First-principles data

## indium antimonide-IV [#63]
r2SCAN+rVV10 results
cell volume V: 670.3 Å³
number of atoms in the cell: 24

## hexagonal La2O2S [P-3m1]
RPBE results
cell volume V: 102.4 Å³
number of formula units Z: 1
volume per atom: 20.48 Å³